crystal, symmetry, method, volume scaling exponent of the magnetic moment, B [GPa]
Cr₃MnSe₈, R-3m, r2SCAN+rVV10, 0.39, 40.1
Ti4O3N, Pm-3m, r2SCAN, 5.40, 229
Mn₄C, Pm-3m, r2SCAN, 0.71, 106
AuPd₅Ti₆, Immm, r2SCAN, 1.08, 161
Sn₆Mn₆Zr, P6/mmm, r2SCAN, 0.84, 67.8
Ga₄Co₂Y₃, C2/m, r2SCAN, 1.10, 82.5
perovskite RhCaO₃, -, r2SCAN, 0.06, 183
NbCr₂Ba₃O₉, P-3m1, r2SCAN+U, 0.54, 171